{"compound": "Hf2Sb", "space_group": "I4/mmm, No. 139", "method": "PET-OMat-S (machine-learned potential)", "unit cell volume [Å³]": 131.7, "number of formula units Z": 2}
{"compound": "Ga2InAu2", "space_group": "P63/mmc, No. 194", "method": "DFT (r2SCAN)", "volume of the unit cell (Z = 2) [Å³]": 201.6}
{"compound": "tetragonal SZO", "method": "rigid-ion Morse (force field)", "conventional cell volume [Å³]": 282.4, "number of formula units Z": 4}
{"compound": "MoTi3C4", "space_group": "R-3m, No. 166", "method": "HSE12+SOC", "unit cell volume (hexagonal axes, 24 atoms) [Å³]": 238.2}
{"compound": "InGeSb2", "space_group": "R-3m, No. 166", "method": "HISS", "unit cell volume (hexagonal axes) [Å³]": 307.1, "number of formula units Z": 3, "volume per atom [Å³]": 25.59}
{"compound": "SnAlInO5", "space_group": "P2/m, No. 10", "method": "r2SCAN+rVV10", "cell volume (64 atoms) [Å³]": 794.9}
{"compound": "AlGaInSb3", "space_group": "P3m1, No. 156", "method": "DFT (PBEsol)", "volume of the unit cell (Z = 1) [Å³]": 184.9}
{"compound": "FeSb", "space_group": "P63/mmc", "method": "DFT (PBE)", "volume of the conventional unit cell (Z = 2) [Å³]": 70.08, "volume per atom [Å³]": 17.52}
{"compound": "Ge3Si3N8", "space_group": "P-6, No. 174", "method": "PET-MAD-S 1.6 (machine-learned potential)", "unit cell volume [Å³]": 158.1, "number of atoms in the cell": 14, "volume per atom [Å³]": 11.29}
{"compound": "Tl4Sc2InLuSe8", "space_group": "C2/m, No. 12", "method": "SevenNet-l3i5 (machine-learned potential)", "unit cell volume [Å³]": 880.0, "number of formula units Z": 2}
{"compound": "Pt2BaO6", "space_group": "P-31m, No. 162", "method": "DFT (r2SCAN)", "cell volume V (Z = 1) [Å³]": 138.0, "volume per atom [Å³]": 15.33}
{"compound": "Ta4Ba5O15", "space_group": "P-3m1, No. 164", "method": "vdW-DF-cx", "unit cell volume (24 atoms) [Å³]": 339.8}